crystal	symmetry	functional	result
BaBe(BF4)F3	P21	PBE	unit cell volume (Z = 2) 278.6 Å³; volume per atom 13.93 Å³
AlBAs2	P-4m2	MACE-MPA-0 (machine-learned potential)	unit cell volume (4 atoms) 74.21 Å³
AuCuIn	Cmcm	SevenNet-l3i5 (machine-learned potential)	unit cell volume (12 atoms) 210.3 Å³
K2AgIn3Se6	C2/c	revTPSS	unit cell volume 2954 Å³; number of formula units Z 8; volume per atom 30.77 Å³
Sr2CuInO3S	P4/nmm	vdW-DF3-opt1	unit cell volume (Z = 2) 254.8 Å³
TaRuAs	F-43m	LDA	unit cell volume (12 atoms) 201.6 Å³; volume per atom 16.80 Å³
Be4Te3S	Pm	HSE06+D3	unit cell volume 173.7 Å³; number of atoms in the cell 8; volume per atom 21.71 Å³
BaPtAl3	I4mm	r2SCAN+SOC	unit cell volume 221.3 Å³; number of formula units Z 2
Ag2Ga2STe3	C2	HSE06	unit cell volume 452.8 Å³; number of formula units Z 2
BeHg3S4	R3m	r2SCAN	unit cell volume (hexagonal axes, 24 atoms) 551.4 Å³; volume per atom 22.97 Å³
CsRbV2H6	P-6m2	r2SCAN+rVV10	unit cell volume 164.8 Å³; number of formula units Z 1
AgAlSn	F-43m	PBEsol	unit cell volume (12 atoms) 258.4 Å³